Calculated properties

Crystal & Space group & Functional & Remark & Total spin moment per formula unit [μB] \\
\hline
La-Au-In compound La$_2$Au$_3$In$_5$ & #36 & r2SCAN meta-GGA & - & 0.00 \\
BaSnMo2O6 & R3m & r2SCAN meta-GGA & the magnetic order is undecided & 0.5 \\
V$_3$S$_4$Se$_2$ & #164 & PBE+D2 & doubtful & 0.05 \\
phosphorus(V) oxide (P$_2$O$_5$) & #15 & r2SCAN meta-GGA & - & 0.00 \\
IrCs$_2$Cl$_2$Br$_4$ & #139 & LAK & - & 1.00 \\
Ni-Pt-Sn compound Ni$_2$Pt$_6$Sn & #12 & r2SCAN meta-GGA & - & 0.00 \\
Sc-Pb compound ScPb & #141 & r2SCAN meta-GGA & - & 0.00 \\
TiBrCl & C2/m & r2SCAN meta-GGA & - & 0.00 \\